HfTi2C2 (R-3m, #166) by r²SCAN -> principal EFG component V_zz at the Hf site -0.85 ×10²¹ V/m², Hf-site field-gradient asymmetry parameter 0.00, abs(C_Q) for Hf 69.5 MHz, frequency of the uppermost Hf NQR line 14.9 MHz, principal EFG component V_zz at the Ti site 1.45 ×10²¹ V/m², Ti-site field-gradient asymmetry parameter 0.00
C10H6N2O4Se2 (P2_1/c, #14) by HSE -> calculated minimum vertical gap between the valence and conduction bands 1.88 eV, calculated energy gap including spin-orbit interaction 1.88 eV
NpH2Br (R-3m, #166) by r2SCAN+rVV10 -> convex hull distance ΔE_hull 4 meV atom⁻¹, E_coh 3.83 eV per atom, ρ 7.85 g/cm3, ΔH_f (incl. SOC) -1.015 eV per atom
Tl2GeO3 (Cmc2_1, #36), (110)-oriented surface by r²SCAN (remark: perhaps lowered by a distortion) -> γ_surf 0.14 J/m2
CsFeF6 (R-3m), on the lattice of CsOsF6 by GGA-PBEsol -> highest spin moment of any atom 2.245 μ_B
NaV4O8 (Cm, #8) by r2SCAN+U -> largest atom-resolved magnetic moment 1.37 μ_B, saturation magnetization 0.40 T, E(lowest non-FM order) − E(FM) 4 meV per magnetic atom
GdAuAl4Ge2 (R-3m, #166) by r²SCAN -> minimum gold–aluminum bond distance d_min 2.56 Å, minimum aluminum–germanium bond distance d_min 2.58 Å, minimum gadolinium–germanium bond distance d_min 3.00 Å
filled skutterudite BaIr4As12 by r²SCAN -> ratio of absorption cross-section to particle volume for a small sphere suspended in water at wavelengths of 400 to 700 nm 4.5 μm²/μm³, ratio of absorption cross-section to particle volume for a small sphere suspended in water at wavelengths of 700 to 1350 nm 6.9 μm²/μm³
melt-quenched amorphous Ti0.82Ba0.18O1.82 by r2SCAN+rVV10 (remark: a learned potential made the glass) -> high-frequency dielectric constant ε_∞ 4.73, ε(0) 29.1
cubic calcium fluoride, substitutional La on the Ca site next to substitutional O on the F site (LaCa–OF) by HSE -> metastable (-1/0) acceptor level above the valence band 9.36 eV, metastable (-1/0) acceptor level below the conduction band 0.09 eV
Er5Au2Bi (I4/mcm, #140), (101)-oriented surface, terminated by half a layer of Er over Er and Au by r²SCAN -> γ_surf 1.23 J/m2
ThCr2Si2-type BaPd2As2 (I4/mmm, #139), at 1.5 gigapascals by GGA-PBEsol -> unit cell dimension a 4.423 Å, lattice parameter c 10.33 Å, ρ 8.216 g/cm3, mean nearest-neighbour distance 2.713 Å, minimum first-shell distance around Ba 3.399 Å, longest Ba–neighbour distance in the first coordination sphere 3.836 Å [experiment: BaPd2As2 (high-temperature form, ThCr2Si2 type, I4/mmm) at ambient pressure: a = 4.486, c = 10.315 Å]